Computed values

| compound | symmetry | case | method | result |
|---|---|---|---|---|
| CsGaSn2F8 | #2 | - | DFT-r2SCAN | electron effective mass m* 0.81 m₀ |
| ordered In0.75Ga0.25Se | #160 | +3% (0001) biaxial strain | rVV10 | lowest q = 0 optical phonon frequency ν_opt (minus sign if imaginary) 20.09 cm⁻¹ |
| ZrRhGa | #189 | (10-10) surface plane, ZrRhGa-terminated, with Ga beneath | DFT-r2SCAN | work function Φ 4.09 eV |
| MgBe3SeTe3 | #160 | - | DFT-PBEsol | density ρ 4.599 g/cm^3; mean nearest-neighbour (NN) spacing 2.390 angstrom; lattice parameter a 4.018 angstrom; length of lattice vector c 39.75 angstrom; mean distance d_avg of the 4 nearest atoms from the Be site 2.430 angstrom |